Calculations on Mg5Zr4 in #139 (+1% (110) biaxial strain) with EAM (force field) yield a strain-induced change in total energy of 1.113 meV atom⁻¹ and a direction-averaged in-plane stress σ_ip (positive for tension) of 0.739 GPa.
With PBEsol, we obtain for In4AlP4Sb in Imm2 (+1.5% uniaxial strain along [010], other dimensions held) a strain-induced change in total energy of 2.024 meV atom⁻¹ and a uniaxial stress (+ tensile, − compressive) of 1.651 GPa.
With PET-OMAD-S+D3(BJ) (machine-learned potential), we obtain for K2NiF4-type Ca2GeO4 in #139 (uniaxial strain ε = +1.5% along [110]) a strain-induced change in total energy of 1.702 meV atom⁻¹ and a uniaxial stress (+ tensile, − compressive) of 3.180 GPa.
Calculations on SrCu2O2 in #141 (uniaxial strain ε = +2% along [001]) with r²SCAN yield a strain-induced change in total energy of 2.372 meV atom⁻¹ and a uniaxial stress (+ tensile, − compressive) of 2.575 GPa.